Computed values

formula	space group	case	method	remark	valence band maximum below the vacuum level [eV]	measured
melilite-type Pr2Be2GeO7	-	(201) face, terminated by 2 O over O, from the bulk band edges	HSE06	4f levels left out	7.07	-
SrBiSe2F	P4/nmm, tetragonal	(001) face, terminated by Se over Bi, from the bulk band edges	HSE06	-	5.72	-
PtSe2Br2	-	neutral Se-on-Br antisite in a sheet, simulation box of 20 atoms	r2SCAN	doubtful	6.12	-
Na4GaI5	C2/m, monoclinic	(100) face, 19.7 Å thick film	PBEsol	-	4.83	-
NaH2AsO4·H2O	P21/m, monoclinic	(101) face, terminated by a half layer of H over 2 O, from the bulk band edges	r2SCAN+rVV10	-	7.56	-
Pb2(HF2)(PF6)F2	P-1, triclinic	(111) face, terminated by 3 F over PbF, from the bulk band edges	HSE06	-	9.05	-
BaCaMgF6	P-31c, trigonal	(10-11) face, terminated by F over F and Ca, from the bulk band edges	r2SCAN	-	8.24	-
LiCrSi2O6	P21/c	(100) surface, ending in half a plane of O over LiCr, O, 2 O, Si, Si, 2 O, O, LiCr, 2 O and O, from the bulk band edges	r2SCAN+U	-	7.21	-
ScSbTe3	Pnma, orthorhombic	(102) face, terminated by Te over Sc, from the bulk band edges	r2SCAN+rVV10	-	5.07	-
AgMg2GaSe4	I-42m	(110) surface, ending in AgGaSe2 over Se, from the bulk band edges	r2SCAN+rVV10	-	6.23	-
CaH2PbO2Br2	Cm, monoclinic	(010) face, 7.8 Å thick film	HSE06	-	6.59	-
MoO3	Pc, monoclinic	(10-1) face, terminated by a half layer of O over 2 O and Mo2O, from the bulk band edges	HSE06	-	9.99	MoO3 (Pnma): surface ionisation energy 9.5 eV
CaCr2Se4	P2/m, monoclinic	(111) face	r2SCAN	-	4.88	-
Mg(H2SO4)2(HSO4)2	P21/c, monoclinic	(001) face, terminated by O over H (out of HO2), 2 O (out of HO2), H (out of HO), O, a half layer of S, O (out of HO), O, H (out of HO2), 2 O (out of HO2) and Mg, from the bulk band edges	HSE06	-	10.15	-
CuHfNS	R-3m, rhombohedral	(11-20) face, 9.0 Å thick film	LDA	-	5.37	-
ordered CuIn0.5Al0.5S2	I-4, tetragonal	(110) face, terminated by S over CuAl, from the bulk band edges	r2SCAN	-	5.49	-
Rb2WO4	C2/m, monoclinic	(20-1) face, terminated by Rb over O, from the bulk band edges	HSE06	-	5.76	-
Ba3Mn2O8	R-3m, rhombohedral	(0001) face	r2SCAN	-	3.01	-
Mg2VO4	I41/amd, tetragonal	(110) face, terminated by a half layer of Mg2O4 over V, from the bulk band edges	HSE06	-	5.83	-
NbMoO4	P2/c, monoclinic	(11-1) face	r2SCAN	-	4.68	-
Cs2Se	-	thin film exposing the (010) face, roughly 10 angstroms thick	MS-B86bl	-	2.22	-
GaBr2	Pnna, orthorhombic	(100) face, terminated by Ga over a half layer of Br and 2 Br, from the bulk band edges	r2SCAN+rVV10	-	6.30	-
ordered Sc0.125Ga0.875N	Cm, monoclinic	(001) face, terminated by Ga2N2 over ScGaN2, from the bulk band edges	HSE06	-	6.81	-
SrLaAgTe3	Cmcm, orthorhombic	(001) face, terminated by a half layer of SrAgTe over Te, from the bulk band edges	r2SCAN+rVV10	-	5.13	-
ordered Hf0.8Zr0.2SSe	Cm, monoclinic	nanosheet, 2 ML	optB88-vdW	doubtful	6.17	-
Ca4Ta2O9	P-3c1, trigonal	(0001) face	r2SCAN	-	3.97	-
K6CoSe4	P63mc, hexagonal	(11-20) face, terminated by K over KSe, from the bulk band edges	HSE06	-	3.29	-
ordered Cd0.75Zn0.25O	Pmn21, orthorhombic	(010) face, terminated by Cd2O2 over CdZnO, from the bulk band edges	r2SCAN	-	5.70	-
ordered Hg0.5Zn0.5Te	Pna21, orthorhombic	(100) face, 7.7 Å thick film	r2SCAN+rVV10	-	5.29	-
RaF2	Fm-3m, cubic	(111) face	r2SCAN	-	7.35	-
Ba3Mo2O2(PO4)4	P-1, triclinic	(01-1) face, terminated by O (out of BaO2P) over O, BaOP (out of BaO2P) and 2 O, from the bulk band edges	HSE06	-	6.68	-
ordered Sn0.5Ge0.5Se	Pmc21, orthorhombic	(010) face, terminated by Sn over 2 Se, from the bulk band edges	r2SCAN+rVV10	-	4.59	-